First-principles data

Within r2SCAN, the (010) surface of P2O5 in Fdd2 (ending in half a plane of O over O and P, from the bulk band edges) is found to have a surface ionization energy of 10.37 eV.

PuGdO4 in I4_1/amd was studied in r2SCAN+U, where its other spins edge below the valence band top equals 0.75 eV and its other spins edge above the conduction band bottom equals 1.49 eV.

Within CCSD(T) embedded in RPA+, F_i diffusion in diamond-cubic C (+1 charge state) (remark: The program warned of excitonic_instability at the lowest form or on the highest hop, so an electronic state may not be the lowest; At the highest saddle the closed shell isn't the lowest electronic state; If the spin changes on the way, to 2 unpaired electrons, the barrier in HSE06 could be as low as 4.49 eV; The program warned of excitonic_instability; not checked against measurements) is found to have a migration barrier (in all three dimensions) of 4.57 eV.

In on the Ge site (InGe) in Bi2GeO5 in Cmc2_1 was studied in the study of a defect in HSE06 (with r2SCAN's lattice and size correction), where its defect's donor level by HSE06, below the conduction-band bottom equals 3.27 eV, its defect's acceptor level by HSE06, above the valence-band top equals 0.55 eV and its defect's deepest level by HSE06, from the nearer band edge equals 0.55 eV.

CaCN2 in R-3m was studied in r2SCAN+rVV10, where its computed band gap equals 3.93 eV.

Pb5GeCl12 in C2/m was studied in r2SCAN+rVV10, where its mean Bader basin volume (Pb) equals 24.5 Å³, its mean Bader basin volume (Ge) equals 17.0 Å³ and its mean Bader basin volume (Cl) equals 32.1 Å³.

WTi2Al in P42/mmc was studied in PBEsol, where its volume equals 15.6 Å³/atom.

Within HSE12s, V2Ti2C3N in Cmmm is found to have a density of states within about 0.2 eV of the Fermi level of 0.306 states/eV per atom.

Al6AsSb5 in Pmm2 was studied in r2SCAN, where its density equals 4.137 g/cm³, its mean distance to the nearest neighbour equals 2.605 Å, its lattice constant a equals 4.312 Å, its lattice constant b equals 12.95 Å, its lattice constant c equals 6.079 Å and its mean distance from the Al site to its 4 nearest neighbours equals 2.640 Å.

Within r2SCAN+rVV10, Zn13Rb2Se14 in P-4m2 is found to have a formation energy of -0.85 eV/atom.

Within r2SCAN+rVV10, PuCl4 in P2/c is found to have an effective density of valence states at 300 K of 1.8e+20 per cm³, a distance to the next valence band of its spin of 0.00 eV and a distance to the valence top of the other spin of 0.54 eV.

WBaN3 in C2/m was studied in HSE06, where its computed widest gap near the Fermi level equals 2.058 eV and its computed gap between filled and empty levels equals 2.058 eV.

Within r2SCAN+rVV10 shifted to the HSE06 gap, InBi3S6 in Cmc2_1 is found to have a computed onset above band gap of 0.12 eV, an onset of direct absorption at 10 per μm of 2.40 eV, a direct absorption at 589 nm of 0.00 per μm and an efficiency of an ideal solar cell 0.5 μm thick by direct absorption of 16.5 %.

magnesium orthosilicate (010) (Pnma)/HgCdTe2(100) (P-4m2) [zincblende (110)] was studied in r2SCAN+rVV10 with HSE06 band edges, where its valence offset (film less substrate) equals -2.72 eV and its conduction offset (film less substrate) equals 3.62 eV.

Within r2SCAN, ordered In0.5Ga0.5S in Pmn2_1 (uniaxial strain ∥ [010]: -2.4%, transverse dimensions constant) is found to have an energy relative to the unstrained cell of 5.840 meV/atom and a uniaxial stress, positive in tension of -3.534 GPa.

Within r2SCAN, a Ti–vacancy defect pair (TiHf–VHf) in zircon-type HfSiO4 is found to have a transition level above valence band (0/-2) of 0.87 eV.

Ti6P in P-31m was studied in LDA, where its density of states within about 0.2 eV of the Fermi level equals 0.704 states/eV per atom.

Within r2SCAN+U, NiCuF4 in P2_1/c is found to have a highest phonon frequency of 597 cm-1, a highest longitudinal phonon frequency at gamma of 597 cm-1, a mean phonon frequency of 279 cm-1, a Debye temperature of the mean phonon frequency of 535 K, a widest phonon gap of 13 cm-1 and a zero point energy of 51.8 meV/atom.

Within r2SCAN, AgMg16La2 in R3m is found to have a bulk modulus of 41 GPa.

Sr3Ge5 in Cmcm was studied in r2SCAN, where its colour CIELAB (L*) equals 72, its colour CIELAB (a*) equals -1, its colour CIELAB (b*) equals -5 and its colour CIELAB (C*) equals 5.

Within AM05, a neutral Nb monovacancy (VNb) (next to 3 Nb and 5 Ru) in RuNb2 in P-3m1 (simulation box of 54 atoms) is found to have a density of states within about 0.4 eV of the Fermi level of 0.654 states/eV per atom.

Within r2SCAN+rVV10, Mg2Ba2As3 in C2/m is found to have a formation energy of -1.19 eV/atom.

In3PtPd2La3 in P-62m was studied in r2SCAN, where its plasma frequency equals 3.11 eV, its rms Fermi velocity equals 3.02 ×10⁵ m/s, its resistivity times mean free path equals 18.7 ×10⁻¹⁶ Ω m², its lowest plasma frequency equals 2.77 eV, its highest plasma frequency equals 3.70 eV and its resistivity times mean free path along best axis equals 12.1 ×10⁻¹⁶ Ω m².

rhombohedral BiI3 was studied in r2SCAN+rVV10, where its mean on site force constant (Bi) equals 90 N/m and its mean on site force constant (I) equals 48 N/m.

Within r2SCAN + SOC, Ca4AsNSe in I4mm is found to have a undoped carriers of each sign (600 K) of 1.6e+14 per cm³ and a undoped carriers of each sign (900 K) of 2.1e+16 per cm³.

AlIn4P4Sb in Imm2 was studied in N12 (remark: doubtful), where its hole mass (harmonic mean over directions) equals 0.143 m_e.

The H interstitial (H_i) in alpha-Mg3Sb2 (in the growth limit that most favours this defect) was studied in r2SCAN+rVV10 with HSE06 band edges, where its formation energy with Fermi level in mid gap equals 1.62 eV.

Within r2SCAN+rVV10, Ba2InBiO in P21/m is found to have an elastic constant (C44) of 29.9 GPa, an elastic constant (C55) of 10.9 GPa, an elastic constant (C66) of 21.4 GPa, an elastic constant (C15) of 2.9 GPa, an elastic constant (C25) of -1.0 GPa and an elastic constant (C35) of 4.3 GPa.

ordered Mg0.125Cd0.875Te in F-43m was studied in r2SCAN+rVV10, where its mean linear thermal expansion (1000 K) equals 5.1 ppm/K and its mean linear thermal expansion (1300 K) equals 5.1 ppm/K.

Within r2SCAN+rVV10, La4Sb2AsTe in P2/m is found to have a band centre from the Fermi level (filled shells, Sb 5p) of -2.19 eV, an electrons per atom (filled shells, As 4s) of 1.5, a band centre from the Fermi level (filled shells, As 4s) of -10.40 eV, an electrons per atom (filled shells, As 4p) of 3.9, a band centre from the Fermi level (filled shells, As 4p) of -2.40 eV and an electrons per atom (filled shells, Te 5s) of 1.6.

Within r2SCAN, Be2CaAs2 (0001) in P-3m1 (Be-terminated, with As beneath) is found to have a surface energy of 0.56 J/m2.

Within r2SCAN+U+rVV10, FeBrCl2 in Imma is found to have an electron density of states mass of 6.6 m_e, an effective density of conduction states at 300 K of 4.2e+20 per cm³, a distance to the next conduction band of its spin of 0.18 eV, a hole mass of 1.2 m_e, a hole density of states mass of 2.8 m_e and an effective density of valence states at 300 K of 1.2e+20 per cm³.